DFT results

formula, space group, case, theory, result
K3AuGe4, Pmmn, -, DFT-PBE, ΔHf -0.28 eV/atom
Ni6MnO7, "R-3m, rhombohedral", -, r²SCAN+U, crystal density 6.56 g/cm3; decomposition energy ΔEd (compound minus competing phases) 9 meV/atom
CsNaAg2Te2, P-6m2, -, r²SCAN+rVV10, decomposition energy ΔEd (compound minus competing phases) 45 meV/atom
GeSi3, Fmm2, +2% uniaxial strain along [100], DFT-r2SCAN, theoretical bandgap energy 0.23 eV